- Zr5NiSn3 in P63/mcm: r²SCAN unit cell volume 378.5 Å³, number of formula units Z 2
- InLi₂Ni in F-43m: GGA-PBEsol volume of the conventional unit cell (16 atoms) 229.2 Å³, volume per atom 14.33 Å³
- B1 FRb: r2SCAN+rVV10 unit cell volume (Z = 4) 174.5 Å³, volume per atom 21.81 Å³
- SnGe7 in I-42m: HISS conventional cell volume 310.7 Å³, number of formula units Z 2, volume per atom 19.42 Å³
- face-centered tetragonal In: rev-vdW-DF2 unit cell volume (2 atoms) 53.60 Å³, volume per atom 26.80 Å³
- Al₉Ir₂ in P2₁/c: PET-MAD-S 1.6 (machine-learned potential) unit cell volume 355.5 Å³, number of formula units Z 2
- La₃Mn₂NbO₉ in P321: r2SCAN+U conventional cell volume (Z = 1) 202.9 Å³, volume per atom 13.53 Å³
- Mg₂O₃Zn in P-3m1: r2SCANh unit cell volume (Z = 1) 56.16 Å³, volume per atom 9.360 Å³
- Cs₂F₇HfRb in P4/mbm: r²SCAN unit cell volume (Z = 2) 460.5 Å³, volume per atom 20.93 Å³
- spinel Co₂NiS₄: GGA-PBEsol unit-cell volume 777.8 Å³, number of atoms in the cell 56, volume per atom 13.89 Å³
- TlBiF4 in I41/amd: r²SCAN volume of the conventional unit cell 418.3 Å³, number of formula units Z 4
- F₈Fe₃ in C2/m: r2SCAN+U unit-cell volume (Z = 2) 287.1 Å³, volume per atom 13.05 Å³
- Bi₂Cu₈S₉ in R-3m: r²SCAN unit cell volume (hexagonal axes) 1077 Å³, number of atoms in the cell 57
- AsF₆In in R-3: r2SCAN+rVV10 unit-cell volume (hexagonal axes, Z = 3) 346.3 Å³
- FeSbO4 in P21212: r2SCAN+U unit cell volume (12 atoms) 130.8 Å³
- CLi₂Mg in Fm-3m: r2SCAN+rVV10 unit-cell volume (Z = 4) 158.4 Å³
- CrO₆RuTl in P-31c: r²SCAN unit-cell volume (18 atoms) 210.8 Å³, volume per atom 11.71 Å³
- Al₂MgPdPt₂Zr₃ in Amm2: GGA-PBEsol unit cell volume (Z = 2) 320.1 Å³
- CuGaPt₃ in C2/c: r²SCAN unit cell volume 285.8 Å³, number of formula units Z 4
- SSeSn in Cm: PET-OMat-S (machine-learned potential) unit cell volume 625.1 Å³, number of atoms in the cell 24
- Cr₄In₈Zr in Fmm2: GGA-PBE cell volume V 1093 Å³, number of atoms in the cell 52
- BeCd3Se2Te2 in Pmm2: r²SCAN (remark: doubtful: two programs disagree under PBEsol) unit-cell volume (Z = 1) 229.2 Å³, volume per atom 28.65 Å³
- CGe₆Si₅ in Pm: PET-OMAD-S (machine-learned potential) volume of the conventional unit cell (12 atoms) 233.7 Å³
- AlV₃ in P6₃/mmc: PET-OMAD-S (machine-learned potential) cell volume V (Z = 2) 108.8 Å³, volume per atom 13.60 Å³